Computed values

[r2SCAN+rVV10] Nb2Se [P4/nmm, no. 129]: relaxation strain of the exfoliated layer = -0.2 %, bulk interlayer spacing = 9.93 angstrom, shortest interlayer contact = 3.66 angstrom
[r2SCAN+rVV10] Ba2MgAg [R3m, no. 160]: relaxation strain of the exfoliated layer = 0.0 %, bulk interlayer spacing = 8.43 angstrom, shortest interlayer contact = 4.76 angstrom
[r2SCAN+rVV10] C [R-3m, no. 166]: relaxation strain of the exfoliated layer = 0.0 %, bulk interlayer spacing = 3.44 angstrom, shortest interlayer contact = 3.34 angstrom